First-principles data

C14H18N4Se2 (P-1, triclinic) by r2SCAN+rVV10 => conduction-band effective mass 4° off the ac-plane normal 8.1 m_e, electron effective mass along a direction 7° from [100] 9.8 m_e
AlFrTe2 (C2/c, monoclinic) by r2SCAN+rVV10 => electron effective mass m_e* at 5° from the (001) normal 0.37 m_e, electron effective mass along a direction 5° from [100] 0.55 m_e, b-axis electron effective mass 1.7 m_e
BaCaMgP2 (Cmc21), holes by r2SCAN + SOC (remark: The undoped crystal's own electrons and holes change the coefficient by 10 μV/K or more up to 10¹⁸ per cm³ at 900 K, and the second set's often at heavier doping and lower temperature too. Those values hang on the gap, and on giving electrons and holes the same relaxation time. r2SCAN usually makes a gap too narrow. HSE06 gives these bands a gap of 1.38 eV) => maximum power factor per unit relaxation time (PF/τ) at 300 K 4.8 ×10¹⁰ W/(m K² s), maximum power factor per unit relaxation time (PF/τ) at 600 K 14 ×10¹⁰ W/(m K² s), maximum power factor per unit relaxation time (PF/τ) at 900 K 24 ×10¹⁰ W/(m K² s)
HfZnN2 (I-42d, tetragonal) by DFT-HSE06 => high-frequency dielectric constant 5.82, refr. index 2.41, birefringence Δn 0.055, reflectivity below the band gap 0.171, electronic polarizability 7.91 Å³ per formula unit